DFT results

| formula | symmetry | theory | remark | result |
|---|---|---|---|---|
| LiKHgTe | F-43m | AM05 | - | unit cell volume (Z = 4) 446.7 Å³; volume per atom 27.92 Å³ |
| PdCuAg$_{2}$ | F-43m | r2SCAN meta-GGA | - | unit cell volume (Z = 4) 245.1 Å³ |
| filled beta-Mn-type Mo$_{3}$Re$_{2}$C | - | DFT (PBEsol) | - | unit cell volume 323.5 Å³; number of atoms in the cell 24 |
| NbW2Mo3 | Cmm2 | DFT (PBE) | - | unit cell volume (Z = 2) 195.1 Å³; volume per atom 16.25 Å³ |
| Ba$_{3}$CdFe$_{2}$O$_{6}$ | C2/m | DFT (PBE) | - | unit cell volume (Z = 2) 392.9 Å³ |
| GaTi3O8 | Immm | r2SCAN meta-GGA | - | unit cell volume (48 atoms) 499.2 Å³; volume per atom 10.40 Å³ |
| SnPbS$_{2}$ | P4/mmm | DFT (PBEsol) | - | unit cell volume 99.05 Å³; number of formula units Z 1 |
| Os$_{3}$Sn$_{7}$ | Im-3m | r2SCAN meta-GGA | - | unit cell volume (Z = 4) 838.4 Å³; volume per atom 20.96 Å³ |
| VO | Cmcm | HSE06 hybrid DFT | - | unit cell volume (16 atoms) 157.8 Å³ |
| TlGa$_{3}$AlAs$_{5}$ | R3m | BLYP+D3(BJ) | - | unit cell volume (hexagonal axes) 741.4 Å³; number of atoms in the cell 30 |
| CrReNi8 | P4/m | HSE06 hybrid DFT | - | unit cell volume (10 atoms) 107.6 Å³ |
| NbW$_{2}$C$_{3}$ | P6$_{3}$/mmc | DFT (PBEsol) | - | unit cell volume (Z = 2) 146.6 Å³; volume per atom 12.22 Å³ |
| CO$_{2}$ | I-4m2 | DFT (PBE) | - | unit cell volume (Z = 8) 197.1 Å³ |
| MgZn$_{2}$CdO$_{4}$ | Pm | SevenNet-l3i5 (machine-learned potential) | - | unit cell volume 107.7 Å³; number of formula units Z 1 |
| NbO$_{2}$ | C2/m | DFT-LDA | - | unit cell volume (Z = 8) 305.0 Å³; volume per atom 12.71 Å³ |
| Mn$_{2}$NF$_{2}$Cl | Pmmm | DFT (PBEsol) | not the ground state | unit cell volume (6 atoms) 73.79 Å³ |
| In$_{12}$P$_{6}$As$_{3}$BiSb$_{2}$ | P1 | DFT (PBEsol) | - | unit cell volume 683.9 Å³; number of formula units Z 1 |
| YScN$_{2}$ | C2 | DFT (PBEsol) | - | unit cell volume 305.1 Å³; number of atoms in the cell 24 |
| Sb$_{4}$As$_{2}$Se$_{3}$ | C2/m | r²SCAN+rVV10 | - | unit cell volume 498.1 Å³; number of atoms in the cell 18; volume per atom 27.67 Å³ |
| Cu$_{3}$N | P6$_{3}$22 | vdW-DF-C09 | - | unit cell volume 85.52 Å³; number of atoms in the cell 8 |
| (H$_{3}$O)NO$_{3}$ | R3 | r²SCAN+D4 | - | unit cell volume (hexagonal axes) 217.9 Å³; number of formula units Z 3 |
| Mg$_{5}$TiO$_{4}$(BO$_{3}$)$_{2}$ | Pmc2$_{1}$ | r2SCAN meta-GGA | - | unit cell volume (36 atoms) 344.9 Å³ |
| Ag$_{2}$CdIn | Pmm2 | DFT (PBE) | - | unit cell volume (4 atoms) 80.78 Å³; volume per atom 20.20 Å³ |
| CaCrF$_{4}$ | P4/mcc | r2SCAN meta-GGA | - | unit cell volume 166.2 Å³; number of formula units Z 2 |